TiHf2Mg in P4/mmm, #123
functional: DFT (r2SCAN)
reflectance at 450 nm: 58 %
reflectance at 550 nm: 61 %
reflectance at 633 nm: 60 %
reflectance at 650 nm: 62 %

AuAgZr2 in P4mm, #99
functional: DFT (r2SCAN)
reflectance at 450 nm: 62 %
reflectance at 550 nm: 56 %
reflectance at 633 nm: 54 %
reflectance at 650 nm: 52 %

Ga3RhY in Pm-3m, #221
functional: DFT (r2SCAN)
reflectance at 450 nm: 51 %
reflectance at 550 nm: 53 %
reflectance at 633 nm: 49 %
reflectance at 650 nm: 48 %

RhRu3Zr4 in Pmmm, #47
functional: DFT (r2SCAN)
reflectance at 450 nm: 46 %
reflectance at 550 nm: 46 %
reflectance at 633 nm: 51 %
reflectance at 650 nm: 52 %